r2SCAN+rVV10 predicts that the (11-21) facet of Pd2Au3In3 intermetallic (space group P-62m) has a surface energy γ of 1.10 J m⁻².